Computed values

We ran DFT (r2SCAN) on Ac₄AsS₃ (space group #12) and found that its reflectance difference between polarizations at 555 nm is 1 points.